DFT results

formula	symmetry	functional	η_OER [V]	Gibbs free energy change for converting adsorbed OH to adsorbed O [eV]	free energy of adsorption ΔG_ads of OH [eV]	absolute difference between 1.6 eV and the free energy change of the OH-to-O step [eV]
SrCaYRuO6	#4	r2SCAN meta-GGA	0.54	1.44	0.53	0.16